When a V<sub>Ca</sub> center in Al<sub>2</sub>Ca<sub>3</sub>P<sub>4</sub> (C2/c) (Wyckoff site 8f, x = 0.12, y = 0.37, z = 0.97, optimal growth conditions for forming this defect) is calculated with r2SCAN with HSE06 band edges, the defect formation energy at the valence band maximum (q = -1) is 2.77 eV and the defect formation energy at the valence band maximum (q = -2) is 2.93 eV. We ran r2SCAN with HSE06 band edges on a V<sub>Se</sub> center in La<sub>4</sub>O<sub>7</sub>Se<sub>3</sub>Si<sub>2</sub> (I4<sub>1</sub>/amd) (site at 0 0.75 0.12, multiplicity 4, Wyckoff letter a) (remark: further charges may be stable) and found that its ε(2+/+) − E<sub>v</sub> is 2.01 eV, its E<sub>c</sub> − ε(2+/+) is 1.32 eV, its ε(+/0) − E<sub>v</sub> is 2.80 eV and its E<sub>c</sub> − ε(+/0) is 0.53 eV. When Sr2CuIn (Amm2) is calculated with r2SCAN, the CIE 1976 lightness is 78, the a* coordinate in CIELAB color space is -3, the CIE b* is 4 and the metric chroma C*<sub>ab</sub> is 5. When Ba8Sb3AsBr4 (R-3m) is calculated with r2SCAN+rVV10, the energy above the hull (EAH) is 28 meV/atom, the E<sub>coh</sub> is 4.01 eV per atom, the ρ is 4.73 g/cm^3 and the formation energy per atom including spin-orbit coupling is -1.812 eV per atom. We ran r2SCAN+rVV10 on C8H10MnN4O6 (P21/c) and found that its m*<sub>h</sub>,a is 4.5 m_e. We ran r2SCAN on O<sub>4</sub>Sc<sub>2</sub>Sr (Cmcm) and found that its specific heat c<sub>v</sub> at 298 K is 0.576 J/(g K). We ran r2SCAN+rVV10 with HSE06 band edges on the Pr<sub>2</sub>O<sub>3</sub>(0001) [P-3m1]/LaNbO<sub>4</sub>(22-1) [C2/c] heterojunction (remark: 4f levels left out) and found that its valence band offset (film relative to the substrate) is 0.588 eV and its conduction band offset (film relative to the substrate) is 0.523 eV. We ran r2SCAN on CrCu<sub>5</sub>Pt<sub>6</sub> (Immm) and found that its distance between the nearest chromium and platinum atoms is 2.63 Å and its distance between the nearest platinum and copper atoms is 2.64 Å.